Computed values

Formula, Space group, Functional, Result
BiInS₂, "P-6m2, #187", PET-OMAD-S (machine-learned potential), cell volume 110.3 Å³; number of formula units Z 1
Sn₄SbTe₂, "R3m, #160", DFT-r2SCAN, "cell volume (hexagonal axes, 42 atoms) 1432 Å³; volume per atom 34.09 Å³"
AlNb₂N, "R-3m, #166", DFT-PBEsol, "cell volume (hexagonal axes, 12 atoms) 167.3 Å³"
Hf2GaN, R3m, DFT-PBEsol, "cell volume (hexagonal axes, Z = 3) 182.0 Å³"